Calculations on AuS (space group C2/m) with r2SCAN+rVV10 yield a B/G of 2.64, a longitudinal wave velocity of 2.41 km/s, a transverse sound velocity of 1.21 km/s, a mean acoustic wave velocity of 1.36 km/s, a TD of 145 K and an amorphous limit of the lattice thermal conductivity of 0.35 W/m·K.